Calculations on Mg$_5$InGa (space group P4/mmm, tetragonal) with r2SCAN yield a R(450 nm) of 76 %, a R(550 nm) of 72 %, a R(633 nm) of 78 % and a R(650 nm) of 77 %.

Calculations on Sr$_3$Si$_5$ (space group Fdd2, orthorhombic) with r2SCAN yield a R(450 nm) of 38 %, a R(550 nm) of 41 %, a R(633 nm) of 40 % and a R(650 nm) of 40 %.

With r2SCAN, we obtain for UGeSe (space group I4/mmm, tetragonal) a R(450 nm) of 34 %, a R(550 nm) of 37 %, a R(633 nm) of 43 % and a R(650 nm) of 42 %.

Calculations on W3Ir5 (space group Cmmm) with r2SCAN yield a R(450 nm) of 59 %, a R(550 nm) of 62 %, a R(633 nm) of 64 % and a R(650 nm) of 64 %.

With r2SCAN, we obtain for Zr$_3$NbSb (space group C2/m, monoclinic) a R(450 nm) of 54 %, a R(550 nm) of 58 %, a R(633 nm) of 59 % and a R(650 nm) of 59 %.

Calculations on RhCuAuIn (space group Pmmm, orthorhombic) with r2SCAN yield a R(450 nm) of 48 %, a R(550 nm) of 49 %, a R(633 nm) of 51 % and a R(650 nm) of 52 %.

With r2SCAN, we obtain for Ba3Pt3Sn (space group Cmcm) a R(450 nm) of 37 %, a R(550 nm) of 47 %, a R(633 nm) of 46 % and a R(650 nm) of 46 %.

With r2SCAN, we obtain for NiPd$_3$ (space group Pm-3m, cubic) a R(450 nm) of 63 %, a R(550 nm) of 71 %, a R(633 nm) of 75 % and a R(650 nm) of 75 %.

With r2SCAN, we obtain for Zr4Co3Ga16 (space group P4/mmm) a R(450 nm) of 51 %, a R(550 nm) of 52 %, a R(633 nm) of 56 % and a R(650 nm) of 56 %.

Calculations on Ba3LaSe4 (space group Cmmm) with r2SCAN+rVV10 yield a R(450 nm) of 16 %, a R(550 nm) of 11 %, a R(633 nm) of 8 % and a R(650 nm) of 7 %.

With r2SCAN, we obtain for Y$_2$CoCu (space group Amm2, orthorhombic) a R(450 nm) of 53 %, a R(550 nm) of 57 %, a R(633 nm) of 55 % and a R(650 nm) of 56 %.

Calculations on La$_2$AgSn (space group Fm-3m, cubic) with r2SCAN yield a R(450 nm) of 53 %, a R(550 nm) of 50 %, a R(633 nm) of 51 % and a R(650 nm) of 52 %.

Calculations on Hf$_2$Cu$_7$ (space group C2/m, monoclinic) with r2SCAN yield a R(450 nm) of 53 %, a R(550 nm) of 57 %, a R(633 nm) of 62 % and a R(650 nm) of 62 %.

Calculations on Ba2Mg3In5 (space group P-4m2) with r2SCAN yield a R(450 nm) of 60 %, a R(550 nm) of 60 %, a R(633 nm) of 59 % and a R(650 nm) of 60 %.

Calculations on Ca$_3$Ni$_2$Ga$_4$ (space group C2/m, monoclinic) with r2SCAN yield a R(450 nm) of 51 %, a R(550 nm) of 60 %, a R(633 nm) of 63 % and a R(650 nm) of 63 %.

Calculations on Sr$_3$Ag$_2$Sn$_7$ (space group P2/m, monoclinic) with r2SCAN yield a R(450 nm) of 57 %, a R(550 nm) of 58 %, a R(633 nm) of 64 % and a R(650 nm) of 65 %.